Task: estimate the PET-OMat-S (machine-learned potential) result for Ti$_2$PtAl$_3$ (P6$_3$/mmc).
Answer: cell volume (12 atoms) 190.1 Å³ and volume per atom 15.84 Å³

Q: What does r²SCAN+D3(BJ) give for LaAlO$_3$ (lanthanum aluminum oxide) (Imma)?
A: The unit cell volume (20 atoms) is 216.0 Å³ and the volume per atom is 10.80 Å³.

Q: What does r²SCAN+rVV10 give for Mn$_2$RhPd (I4/mmm)?
A: The cell volume (Z = 2) is 113.1 Å³ and the volume per atom is 14.14 Å³.

Task: estimate the PET-MAD-S 1.6 (machine-learned potential) result for AcTlTe$_2$ (R$\bar{3}$m).
Answer: unit cell volume (hexagonal axes, Z = 3) 488.2 Å³

Task: estimate the r²SCAN result for LaMnTiPb2 (I-4m2) (remark: not the ground state; doubtful).
Answer: unit cell volume 255.7 Å³, number of atoms in the cell 10 and volume per atom 25.57 Å³

Task: estimate the PBE+D3(BJ)-ATM result for KSrCO3F (P-6m2).
Answer: cell volume V (Z = 1) 113.8 Å³ and volume per atom 16.26 Å³

Task: estimate the GGA-PBE result for Mn$_2$Cu$_3$In (Cmc2$_1$).
Answer: unit cell volume 352.6 Å³ and number of formula units Z 4

Q: What does r²SCAN give for MgCdHgZnSe4 (Pm)?
A: The volume of the unit cell is 213.8 Å³ and the number of formula units Z is 1.